| compound | space group | method | cell volume V [Å³] | number of atoms in the cell | volume per atom [Å³] |
|---|---|---|---|---|---|
| GaInSb<sub>2</sub> | P3m1 | MACE-MPA-0 (machine-learned potential) | 131.6 | 4 | 32.91 |